compound & symmetry & case & theory & phonon frequency below which 50% of the heat is carried for a grain size of 100 nm [cm^-1] & phonon frequency below which 90% of the heat is carried for a grain size of 100 nm [cm^-1] \\
\hline
Ba3Fe2PdO9 & No. 164 & T/K = 300 & r2SCAN+U & 78 & 223 \\
PdGeF6 & P-31c & at 300 K & DFT (r2SCAN) & 58 & 148 \\
SrGeSeO6 & No. 149 & T/K = 300 & DFT (r2SCAN) & 100 & 301 \\
FeSi4P4 & No. 1 & T/K = 300 & DFT (r2SCAN) & 145 & 243 \\